Simulation summary

Hf$_2$Ru$_3$Sb$_2$ (R3m, rhombohedral), n-type conduction | r2SCAN with spin–orbit coupling (remark: The undoped crystal's own electrons and holes change the coefficient by 10 μV/K or more up to 10¹⁹ per cm³ at 600 K and up to 10²⁰ at 900 K, and the second set's often at heavier doping and lower temperature too. Those values, of which some even have their sign reversed, hang on the gap, and on giving electrons and holes the same relaxation time. HSE06 gives these bands a gap of 1.05 eV) | Seebeck coefficient S at T = 300 K and doping concentration 1e+18 cm⁻³: -798 μV/K | Seebeck coefficient S at T = 300 K and doping concentration 1e+19 cm⁻³: -600 μV/K | Seebeck coefficient S at T = 300 K and doping concentration 1e+20 cm⁻³: -402 μV/K | Seebeck coefficient S at T = 300 K and doping concentration 1e+21 cm⁻³: -210 μV/K
Sr$_2$Bi$_2$O$_7$ (Imma, orthorhombic), n-type conduction | HSE06 with spin–orbit coupling | Seebeck coefficient S at T = 300 K and doping concentration 1e+18 cm⁻³: -343 μV/K | Seebeck coefficient S at T = 300 K and doping concentration 1e+19 cm⁻³: -160 μV/K | Seebeck coefficient S at T = 300 K and doping concentration 1e+20 cm⁻³: -45 μV/K
InSiP$_3$ (Pnma, orthorhombic), free holes | r2SCAN with spin–orbit coupling (remark: The undoped crystal's own electrons and holes change the coefficient by 10 μV/K or more up to 10¹⁸ per cm³ at 300 K, up to 10¹⁹ at 600 K and up to 10²⁰ at 900 K, and the second set's often at heavier doping and lower temperature too. Those values, of which some even have their sign reversed, hang on the gap, and on giving electrons and holes the same relaxation time. r2SCAN usually makes a gap too narrow. HSE06 gives these bands a gap of 0.50 eV) | Seebeck coefficient S at T = 300 K and doping concentration 1e+18 cm⁻³: 205 μV/K | Seebeck coefficient S at T = 300 K and doping concentration 1e+19 cm⁻³: 262 μV/K | Seebeck coefficient S at T = 300 K and doping concentration 1e+20 cm⁻³: 96 μV/K
Cs$_2$P$_3$ (Fmmm, orthorhombic), free holes | r2SCAN with spin–orbit coupling (remark: The undoped crystal's own electrons and holes change the coefficient by 10 μV/K or more up to 10¹⁸ per cm³ at 900 K, and the second set's often at heavier doping and lower temperature too. Those values hang on the gap, and on giving electrons and holes the same relaxation time. r2SCAN usually makes a gap too narrow. HSE06 gives these bands a gap of 1.37 eV) | Seebeck coefficient S at T = 300 K and doping concentration 1e+18 cm⁻³: 494 μV/K | Seebeck coefficient S at T = 300 K and doping concentration 1e+19 cm⁻³: 298 μV/K | Seebeck coefficient S at T = 300 K and doping concentration 1e+20 cm⁻³: 125 μV/K | Seebeck coefficient S at T = 300 K and doping concentration 1e+21 cm⁻³: 47 μV/K